crystal & symmetry & case & method & remark & result \\
\hline
hexagonal Y$_{3}$Ge$_{5}$ & P-62c & - & r2SCAN & - & formation energy from the elements -0.78 eV per atom \\
CuAs2O6 & C2/m & - & r²SCAN+U & - & distance to the convex hull 0.0 meV atom⁻¹; density 5.76 g/cc \\
hexagonal Mn$_{2}$N (dimanganese nitride) & P6$_{3}$/mmc & +1.2% biaxial strain in the (0001) plane & MACE-MPA-0 (machine-learned potential) & without LO-TO splitting & maximum zone-center phonon frequency (no LO-TO splitting) 400 cm^-1 \\
alpha-zirconium(II) iodide & P2$_{1}$/m & Se-for-I substitution (SeI), site 2e at 0.95 0.25 0.65 & HSE06 & - & E(0/−) - E$_{VBM}$ 0.63 eV; E$_{CBM}$ - E(0/−) 0.02 eV \\
V(100) [Im-3m] on Ni$_{3}$S$_{2}$(10-11) [R32] & - & - & r²SCAN+rVV10 & - & work of separation W$_{sep}$ 3.91 J m-2; minimum interfacial distance 2.23 Å; ΔΦ (V relative to Ni$_{3}$S$_{2}$) -0.879 eV \\
rhombohedral Ir4 La1 Se8 & R-3m & - & r2SCAN & - & Fermi-level density of states 0.53 per eV per atom \\
tetragonal As4 Cd2 Ge1 Si1 & I-4 & C-for-As substitution (CAs) & r²SCAN+rVV10 with HSE06 band edges & - & E(0/−) - E$_{VBM}$ 0.02 eV; E$_{CBM}$ - E(0/−) 0.99 eV \\
tetragonal Mg1 O4 V2 (110) & I4$_{1}$/a & top layer half a layer of Mg, then V$_{2}$O$_{4}$, pattern: 2 of 2 that end so, from the bulk band edges & HSE06 & - & CBM depth below vacuum 2.24 eV \\
HfI4 & C2/c & interstitial I & r²SCAN+rVV10 with HSE06 band edges & - & E(+/−) - E$_{VBM}$ 1.49 eV; E$_{CBM}$ - E(+/−) 1.37 eV \\
cubic Ba4 O19 Sb6 & I23 & interstitial H (H$_{\mathrm{i}}$), in the growth that favours it most & r²SCAN with HSE06 band edges & - & formation energy with the Fermi level at midgap -0.94 eV \\
monoclinic Ir3 La4 & C2/m & - & r2SCAN & - & La–Ir nearest-neighbor distance 2.80 Å \\
RbAuBr4 & P21/c & Au vacancy & r²SCAN+rVV10 with HSE06 band edges & - & number of unpaired electrons (q = +1) 0.00; number of unpaired electrons (q = 0) 1; number of unpaired electrons (q = -1) 0.00 \\